Computed values

According to DFT (r2SCAN), Ga4AuY (Cmcm) has a volume of the conventional unit cell (24 atoms) of 453.1 Å³. At the DFT (LDA) level, FeCo2Al3 (P4/mmm) (remark: doubtful) shows a cell volume V of 65.78 Å³ and a number of atoms in the cell of 6. According to DFT-PBE, rammelsbergite (NiAs2) (Pnnm) has a unit cell volume (Z = 2) of 100.2 Å³. At the DFT (r2SCAN) level, Pt2BaB (Ima2) shows a volume of the conventional unit cell (16 atoms) of 336.0 Å³. At the MACE-MPA-0 (machine-learned potential) level, cubic SrZrO3 (Pm-3m) shows a cell volume V (5 atoms) of 73.90 Å³. According to HSE03, TaTiMo10 (C2/m) has a unit-cell volume (24 atoms) of 374.3 Å³. At the hybrid DFT (HSE06) level, HgSb2SeSCl2 (Cm) (remark: doubtful: it relaxed to a cell whose proportions differ from the given one's by over 8%) shows a unit cell volume of 436.0 Å³ and a number of formula units Z of 2. According to MACE-MPA-0 (machine-learned potential), Sb2Te3 (Immm) has a cell volume V of 645.1 Å³ and a number of formula units Z of 4. At the r2SCAN+rVV10 level, ZnLiCsCl4 (P2_1/m) shows a volume of the unit cell of 367.5 Å³, a number of atoms in the cell of 14 and a volume per atom of 26.25 Å³. At the DFT (r2SCAN) level, BiAl4Ti6 (P4/nmm) shows a volume of the conventional unit cell of 378.8 Å³ and a number of formula units Z of 2. At the r2SCAN+rVV10 level, Al2CdS4 (P-3m1) shows a volume of the conventional unit cell of 149.4 Å³ and a number of atoms in the cell of 7. According to DFT (r2SCAN), TiCaS3 (P1) has a unit-cell volume of 235.1 Å³ and a number of atoms in the cell of 10. According to DFT-PBEsol, Pb5S4Se (R-3m) has a unit cell volume (hexagonal axes) of 784.5 Å³, a number of formula units Z of 3 and a volume per atom of 26.15 Å³. At the DFT-PBE level, AlGaSc2O6 (Cm) shows a cell volume of 228.2 Å³ and a number of formula units Z of 2. At the r2SCAN+rVV10 level, Ce3Br7Cl (P3m1) shows a volume of the unit cell of 411.4 Å³ and a number of formula units Z of 1. At the DFT (r2SCAN) level, AuK (P6_3/mmc) shows a cell volume (Z = 2) of 147.3 Å³.